First-principles data

Q: What does MACE-MPA-0 (machine-learned potential) give for TaNbMo2P4 in Amm2?
A: The unit cell volume is 237.1 Å³ and the number of formula units Z is 2.

Q: What does MACE-MPA-0 (machine-learned potential) give for Ni4YLa3 in Cm?
A: The cell volume (16 atoms) is 355.6 Å³ and the volume per atom is 22.22 Å³.

Q: What does PBEsol give for Ni4TiZr2Si4 in Imm2?
A: The unit-cell volume (22 atoms) is 297.3 Å³.

Q: What does r²SCAN+SOC give for AgK2F3 in Immm?
A: The cell volume (Z = 2) is 207.0 Å³.

Task: estimate the PBE result for CdPbS2 in P4/mmm.
Answer: unit cell volume 95.73 Å³ and number of formula units Z 1

Task: estimate the r²SCAN+rVV10 result for Sr2Ni2GeN in Immm.
Answer: unit-cell volume (12 atoms) 226.7 Å³

Task: estimate the r²SCAN result for PtB (platinum monoboride) in Cmcm.
Answer: conventional cell volume (8 atoms) 86.51 Å³

Task: estimate the SevenNet-0 (machine-learned potential) result for CuPt12Fe3 in P4/mmm (remark: not the ground state).
Answer: conventional cell volume (Z = 1) 234.2 Å³

Q: What does r²SCAN+rVV10 give for InRhCl6 in C2?
A: The cell volume (Z = 2) is 385.3 Å³.

Task: estimate the BEEF-vdW result for HfZrNbTe6 in P3m1.
Answer: cell volume V (9 atoms) 275.7 Å³

Q: What does r²SCAN+rVV10 give for Ga4Ba5Se10 in Fmm2?
A: The unit-cell volume (Z = 4) is 2151 Å³.

Task: estimate the EAM (force field) result for Ni8Ta5 in R-3m.
Answer: unit-cell volume (hexagonal axes, 39 atoms) 524.6 Å³